DFT results

formula	space group	theory	K$_0$ [GPa]
SnInAgS$_4$	#74	DFT (r2SCAN)	71
Pb$_5$Co$_3$Ge	#12	DFT (r2SCAN)	75
TiNiPdAu	I-4m2	DFT (r2SCAN)	193
CuPd$_{12}$La$_4$	#229	DFT (r2SCAN)	121